Computed values

Sr2NiBi (Pnma) | GGA-PBEsol (remark: the magnetic order is undecided) | net moment per formula unit: 0.29 μB
perovskite strontium germanate | r2SCANh | total magnetic moment per formula unit: 0.00 μB
NiPd3Zn intermetallic (#65) | r²SCAN (remark: the magnetic order is undecided) | magnetic moment per formula unit: 1.38 μB
Rb2OsCl5F (I4mm) | r2SCAN+rVV10 | total magnetic moment: 0.00 μB per formula unit